Simulation summary

We ran r2SCAN meta-GGA on orthorhombic GaAl$_4$P$_5$ (gallium aluminum phosphide) (Imm2) and found that its frequency of the highest phonon mode is 492 cm^-1, its highest longitudinal-optic mode frequency at the Brillouin zone centre is 492 cm^-1, its first moment of the normalized phonon density of states is 297 cm^-1, its Debye temperature θ$_D$ from the average phonon frequency is 570 K, its maximum phonon gap is 13 cm^-1 and its zero-point energy is 55.2 meV per atom.
When wurtzite CoO (P6$_3$mc) is calculated with r2SCAN+U, the frequency of the highest phonon mode is 573 cm^-1, the first moment of the normalized phonon density of states is 321 cm^-1, the Debye temperature θ$_D$ from the average phonon frequency is 616 K, the maximum phonon gap is 143 cm^-1, the zero-point energy is 59.7 meV per atom and the specific isochoric heat capacity c$_v$ at T = 298 K is 0.530 kJ/(kg K). Experiment gives CoO (rock salt, Fm-3m) a Debye temperature of 524 K (single crystal, 300 K, from elastic constants, resonance).
When monoclinic Sr$_3$BiAlO$_6$ (strontium bismuth aluminum oxide) (P2$_1$/c) is calculated with r2SCAN meta-GGA, the frequency of the highest phonon mode is 772 cm^-1, the first moment of the normalized phonon density of states is 297 cm^-1, the Debye temperature θ$_D$ from the average phonon frequency is 570 K, the maximum phonon gap is 0 cm^-1, the zero-point energy is 55.2 meV per atom and the specific isochoric heat capacity c$_v$ at T = 298 K is 0.379 kJ/(kg K).
We ran r2SCAN meta-GGA on AgBi2RhO6 (R3) (remark: may be too low, without LO-TO splitting) and found that its frequency of the highest phonon mode is 574 cm^-1.
When orthorhombic BaSiN$_2$ (Cmce) is calculated with r2SCAN meta-GGA, the frequency of the highest phonon mode is 1077 cm^-1, the first moment of the normalized phonon density of states is 426 cm^-1, the Debye temperature θ$_D$ from the average phonon frequency is 817 K, the maximum phonon gap is 91 cm^-1, the zero-point energy is 79.2 meV per atom and the specific isochoric heat capacity c$_v$ at T = 298 K is 0.359 kJ/(kg K).
When MgAl2TeSe3 (P1) is calculated with r2SCAN+rVV10, the frequency of the highest phonon mode is 396 cm^-1, the highest longitudinal-optic mode frequency at the Brillouin zone centre is 393 cm^-1, the first moment of the normalized phonon density of states is 197 cm^-1, the Debye temperature θ$_D$ from the average phonon frequency is 379 K, the maximum phonon gap is 51 cm^-1 and the zero-point energy is 36.7 meV per atom.
We ran r2SCAN+rVV10 on rhombohedral Bi$_2$GeSe$_4$ (R3m) and found that its frequency of the highest phonon mode is 203 cm^-1, its first moment of the normalized phonon density of states is 108 cm^-1, its Debye temperature θ$_D$ from the average phonon frequency is 207 K, its maximum phonon gap is 0 cm^-1, its zero-point energy is 20.0 meV per atom and its specific isochoric heat capacity c$_v$ at T = 298 K is 0.211 kJ/(kg K).
We ran r2SCAN meta-GGA on orthorhombic TlBF$_4$ (Pnma) and found that its frequency of the highest phonon mode is 1152 cm^-1, its highest longitudinal-optic mode frequency at the Brillouin zone centre is 1152 cm^-1, its first moment of the normalized phonon density of states is 376 cm^-1, its Debye temperature θ$_D$ from the average phonon frequency is 720 K, its maximum phonon gap is 238 cm^-1 and its zero-point energy is 69.8 meV per atom.
We ran r2SCAN+rVV10 on trigonal Ca-Mg-Bi compound CaMg$_5$Bi$_4$ (P-3m1) and found that its frequency of the highest phonon mode is 280 cm^-1, its highest longitudinal-optic mode frequency at the Brillouin zone centre is 245 cm^-1, its first moment of the normalized phonon density of states is 138 cm^-1, its Debye temperature θ$_D$ from the average phonon frequency is 266 K, its maximum phonon gap is 0 cm^-1 and its zero-point energy is 25.7 meV per atom.
When SrBiO2F (P21/m) is calculated with r2SCAN meta-GGA, the frequency of the highest phonon mode is 648 cm^-1, the highest longitudinal-optic mode frequency at the Brillouin zone centre is 648 cm^-1, the first moment of the normalized phonon density of states is 245 cm^-1, the Debye temperature θ$_D$ from the average phonon frequency is 470 K, the maximum phonon gap is 0 cm^-1 and the zero-point energy is 45.5 meV per atom.
When double perovskite Ca2FeOsO6 (P21/c) is calculated with r2SCAN+U, the frequency of the highest phonon mode is 755 cm^-1, the first moment of the normalized phonon density of states is 339 cm^-1, the Debye temperature θ$_D$ from the average phonon frequency is 650 K, the maximum phonon gap is 64 cm^-1, the zero-point energy is 63.0 meV per atom and the specific isochoric heat capacity c$_v$ at T = 298 K is 0.465 kJ/(kg K).
We ran r2SCAN meta-GGA on trigonal BaSb$_2$O$_6$ (P-31m) and found that its frequency of the highest phonon mode is 681 cm^-1, its highest longitudinal-optic mode frequency at the Brillouin zone centre is 681 cm^-1, its first moment of the normalized phonon density of states is 368 cm^-1, its Debye temperature θ$_D$ from the average phonon frequency is 706 K, its maximum phonon gap is 102 cm^-1 and its zero-point energy is 68.4 meV per atom.
When trigonal SrCa$_2$N$_2$ (strontium calcium nitride) (P-3m1) is calculated with r2SCAN meta-GGA, the frequency of the highest phonon mode is 535 cm^-1, the highest longitudinal-optic mode frequency at the Brillouin zone centre is 535 cm^-1, the first moment of the normalized phonon density of states is 240 cm^-1, the Debye temperature θ$_D$ from the average phonon frequency is 459 K, the maximum phonon gap is 0 cm^-1 and the zero-point energy is 44.5 meV per atom.
We ran r2SCAN+rVV10 on triclinic C$_8$H$_{16}$Ba$_2$O$_{14}$ (P-1) and found that its frequency of the highest phonon mode is 3600 cm^-1, its highest longitudinal-optic mode frequency at the Brillouin zone centre is 3600 cm^-1, its first moment of the normalized phonon density of states is 1017 cm^-1, its Debye temperature θ$_D$ from the average phonon frequency is 1951 K, its maximum phonon gap is 1381 cm^-1 and its zero-point energy is 189.2 meV per atom.
When orthorhombic CaFe$_3$O$_5$ (calcium iron oxide) (Cmcm) is calculated with r2SCAN+U, the frequency of the highest phonon mode is 701 cm^-1, the first moment of the normalized phonon density of states is 327 cm^-1, the Debye temperature θ$_D$ from the average phonon frequency is 627 K, the maximum phonon gap is 0 cm^-1, the zero-point energy is 60.8 meV per atom and the specific isochoric heat capacity c$_v$ at T = 298 K is 0.625 kJ/(kg K).
We ran r2SCAN meta-GGA on orthorhombic PbUO$_4$ (lead uranium oxide) (Pbcm) and found that its frequency of the highest phonon mode is 793 cm^-1, its highest longitudinal-optic mode frequency at the Brillouin zone centre is 793 cm^-1, its first moment of the normalized phonon density of states is 266 cm^-1, its Debye temperature θ$_D$ from the average phonon frequency is 509 K, its maximum phonon gap is 54 cm^-1 and its zero-point energy is 49.4 meV per atom.